[DFT (PBEsol)] NiTeSe (space group P3m1): unit cell volume (3 atoms) = 58.06 Å³, volume per atom = 19.35 Å³
[r2SCAN meta-GGA] Ti5Mn4In (space group P4/mmm): unit cell volume = 147.1 Å³, number of formula units Z = 1, volume per atom = 14.71 Å³
[r2SCAN+SOC] LaHf2Hg3In6 (space group C2/m): unit cell volume (24 atoms) = 550.8 Å³
[MACE-MPA-0 (machine-learned potential)] TaRu3RhAl3 (space group Amm2): volume of the conventional unit cell = 227.8 Å³, number of formula units Z = 2